crystal & space group & case & functional & result \\
\hline
FrLiCm$_{2}$O$_{4}$ & Cmcm, #63 & - & HSE06 hybrid DFT & calculated minimum vertical gap between the valence and conduction bands 4.02 eV; calculated band gap including spin-orbit coupling 3.58 eV \\
Pt$_{2}$La$_{7}$Ge$_{2}$ & Imm2, #44 & - & r2SCAN meta-GGA & unscreened plasma frequency 1.54 eV; r.m.s. Fermi speed 1.88 ×10⁵ m/s; figure of merit ρ$_{0λ}$ 42.9 ×10⁻¹⁶ Ω m²; minimum unscreened plasma frequency 1.26 eV; ω$_{p}$,max 1.85 eV; ρ × λ (best axis) 33.0 ×10⁻¹⁶ Ω m² \\
Cr$_{6}$YP$_{4}$ & P$\bar{6}$m2, #187 & - & r2SCAN meta-GGA & net spin moment 0.00 Bohr magnetons per atom \\
PuLiF$_{6}$ & R$\bar{3}$, #148 & - & r²SCAN+U & E_above_hull 0.0 meV/atom; crystallographic density D$_{x}$ 5.50 g cm⁻³ \\
AlAs(110) with a LiBr(100) overlayer & - & - & r²SCAN+rVV10 & interface separation energy 0.409 J/m2; closest atomic contact across the interface 2.48 Å; interface dipole -1.75 eV \\
LaC$_{2}$AtO$_{6}$ & C2/c, #15 & - & r2SCAN meta-GGA & atomic volume 15.4 A^3/atom \\
PtLa$_{2}$O$_{4}$ & Cmce, #64 & - & r²SCAN shifted to the HSE06 gap & n (E ∥ a, λ = 589 nm) 2.20; index of refraction along b at a wavelength of 589 nm 2.83; refractive index n in the crystallographic c direction at λ = 589 nm 2.83 \\
monoclinic ZrO$_{2}$ & P2$_{1}$/c, #14 & substitutional Ti impurity at the Zr site complexed with a substitutional C impurity at the O site & r2SCAN meta-GGA & metastable transition level ε(-1/-2) measured from the VBM 2.19 eV \\
NpTlKCl$_{6}$ & P$\bar{3}$1c, #163 & - & r²SCAN+rVV10 & E_above_hull 38 meV/atom; E$_{coh}$ per atom 3.81 eV atom⁻¹; crystallographic density D$_{x}$ 3.84 g cm⁻³; ΔE$_{f}$ with SOC -1.999 eV atom⁻¹ \\
NiFeYbGe$_{2}$ & I$\bar{4}$m2, #119 & - & r2SCAN meta-GGA & principal EFG component V$_{zz}$ at the Fe site -1.43 ×10²¹ V/m²; EFG asymmetry parameter η at the Fe site 0.64; principal EFG component V$_{zz}$ at the Ni site 0.40 ×10²¹ V/m²; EFG asymmetry parameter η at the Ni site 0.91; absolute value of the nuclear quadrupole coupling constant of nickel 1.58 MHz; highest Ni NQR frequency 0.895 MHz \\
film of PtF$_{4}$(100) on Ge(100) & - & - & r²SCAN+rVV10 with HSE06 band edges & VBO (PtF$_{4}$ relative to Ge) -1.92 eV; CBO (PtF$_{4}$ relative to Ge) 0.715 eV \\
Na$_{2}$BrCl & R$\bar{3}$m, #166 & - & r2SCAN meta-GGA & shear modulus 15 GPa; elastic modulus 38 GPa \\